Mo$_{3}$Si in P4$_{2}$/nbc, No. 133; DFT (r2SCAN); modulus of elasticity in shear: 118 GPa; E: 307 GPa; vs measured: Mo3Si (Pm-3n): Young's modulus 304.11 GPa
ZrTiCr2Ge2 in Pmc21; DFT (r2SCAN); modulus of elasticity in shear: 77 GPa; E: 190 GPa